DFT results

Crystal; Space group; Method; Free-carrier plasma frequency [eV]; Root-mean-square Fermi velocity [×10⁵ m/s]; Product of electrical resistivity ρ and carrier mean free path λ [×10⁻¹⁶ Ω m²]; Lowest plasma frequency ω_p [eV]; Highest plasma frequency ω_p in any direction [eV]; ρ × λ (best axis) [×10⁻¹⁶ Ω m²]
Mg2LaLiGe2; P-3m1; r2SCAN meta-GGA; 1.13; 4.12; 164; 1.00; 1.36; 120
Pt9Pd2Ti; P4/mmm; r2SCAN meta-GGA; 4.57; 3.30; 8.82; 3.39; 5.06; 7.55